{"formula": "SrBi2O6", "sg": "P-31m", "xc": "r²SCAN", "cell volume V [Å³]": 145.0, "number of atoms in the cell": 9}
{"formula": "Bi3Co4SbZr4", "sg": "P-43m", "xc": "PET-OMat-S (machine-learned potential)", "volume of the conventional unit cell [Å³]": 237.9, "number of atoms in the cell": 12, "volume per atom [Å³]": 19.83}
{"formula": "Ti3IrPt2Si3", "sg": "P3m1", "xc": "r²SCAN", "cell volume V (Z = 1) [Å³]": 153.5, "volume per atom [Å³]": 17.05}
{"formula": "Cu5Ni2Sc2", "sg": "C2/m", "xc": "GGA-PBEsol", "unit cell volume (18 atoms) [Å³]": 235.1}
{"formula": "CsLaS2", "sg": "R-3m", "xc": "r2SCAN+rVV10", "volume of the unit cell (hexagonal axes, Z = 3) [Å³]": 387.6, "volume per atom [Å³]": 32.30}
{"formula": "AuBNb", "sg": "P-62m", "xc": "GGA-PBEsol", "conventional cell volume [Å³]": 119.2, "number of atoms in the cell": 9}
{"formula": "elpasolite Cs2F6InNa", "xc": "revPBE0", "unit cell volume [Å³]": 759.5, "number of atoms in the cell": 40, "volume per atom [Å³]": 18.99}
{"formula": "NaScHfO4", "sg": "Cmc21", "xc": "r²SCAN", "unit cell volume (28 atoms) [Å³]": 338.5, "volume per atom [Å³]": 12.09}
{"formula": "Li4SnSiP4", "sg": "Amm2", "xc": "MACE-MPA-0 (machine-learned potential)", "remark": "doubtful: it relaxed to a cell whose proportions differ from the given one's by over 8%", "cell volume (20 atoms) [Å³]": 366.4, "volume per atom [Å³]": 18.32}
{"formula": "CNTh", "sg": "C2/m", "xc": "r²SCAN", "unit cell volume (Z = 4) [Å³]": 203.5}
{"formula": "Zr3SnSi", "sg": "Cmmm", "xc": "r²SCAN", "volume of the conventional unit cell (Z = 4) [Å³]": 415.3}
{"formula": "AgSbSe2", "sg": "I41/amd", "xc": "r²SCAN", "volume of the conventional unit cell (Z = 4) [Å³]": 380.0}
{"formula": "CoHf5Sn3", "sg": "P63/mcm", "xc": "GGA-PBE", "cell volume (18 atoms) [Å³]": 375.4, "volume per atom [Å³]": 20.85}
{"formula": "BaGe2NaZn2", "sg": "P-6m2", "xc": "GGA-PBE", "unit cell volume (6 atoms) [Å³]": 145.2}
{"formula": "Co3Ge", "sg": "Pm-3m", "xc": "GGA-PBEsol", "unit cell volume [Å³]": 43.37, "number of formula units Z": 1}
{"formula": "MgCu2-type Al2Ca", "xc": "GGA-PBE", "cell volume (24 atoms) [Å³]": 517.0, "volume per atom [Å³]": 21.54}
{"formula": "SiGe3N4O2", "sg": "P1", "xc": "GGA-PBE", "volume of the unit cell [Å³]": 137.0, "number of formula units Z": 1, "volume per atom [Å³]": 13.70}
{"formula": "C4N4OsPb2", "sg": "I4/mmm", "xc": "r²SCAN", "cell volume V [Å³]": 491.7, "number of formula units Z": 2}
{"formula": "CrO2", "sg": "Pmmn", "xc": "GGA-PBE", "unit cell volume (6 atoms) [Å³]": 73.68}
{"formula": "PbGe", "sg": "F-43m", "xc": "GGA-PBE", "unit cell volume (8 atoms) [Å³]": 267.6}
{"formula": "MgPb3S4", "sg": "C2/m", "xc": "LDA", "volume of the unit cell (Z = 2) [Å³]": 365.6}
{"formula": "KGe3AsSe5", "sg": "P1", "xc": "r²SCAN", "unit-cell volume [Å³]": 281.9, "number of atoms in the cell": 10}
{"formula": "Co5TaV2", "sg": "I4/mmm", "xc": "MACE-MPA-0 (machine-learned potential)", "cell volume V [Å³]": 191.8, "number of atoms in the cell": 16, "volume per atom [Å³]": 11.99}
{"formula": "FSeY", "sg": "Pnma", "xc": "GGA-PBEsol", "unit cell volume [Å³]": 256.7, "number of atoms in the cell": 12}
{"formula": "Bi2O6Pb", "sg": "P-31m", "xc": "r2SCAN-L", "cell volume (9 atoms) [Å³]": 145.6}
{"formula": "AlCoLuNiZr", "sg": "Pmm2", "xc": "r²SCAN", "unit cell volume [Å³]": 166.2, "number of atoms in the cell": 10}
{"formula": "Co4InNi5", "sg": "P4/mmm", "xc": "r²SCAN", "cell volume [Å³]": 117.0, "number of atoms in the cell": 10}
{"formula": "AgCuF6", "sg": "P312", "xc": "r²SCAN", "volume of the conventional unit cell (8 atoms) [Å³]": 96.03}
{"formula": "FeLa2NPt", "sg": "P4/mmm", "xc": "r²SCAN", "cell volume V (Z = 1) [Å³]": 101.1}
{"formula": "Cr3Mn2V", "sg": "Cm", "xc": "r²SCAN", "volume of the unit cell [Å³]": 161.5, "number of formula units Z": 2}
{"formula": "Au2Ga2MgY", "sg": "P-3m1", "xc": "PET-OMat-S (machine-learned potential)", "unit cell volume (6 atoms) [Å³]": 118.0}
{"formula": "Cl6Fr2InTl3", "sg": "Amm2", "xc": "r2SCAN+SOC", "remark": "doubtful: the cells may differ in a second way, such as a distortion that only some of them made, so their differences needn't come from the stated change", "unit cell volume [Å³]": 903.0, "number of atoms in the cell": 24}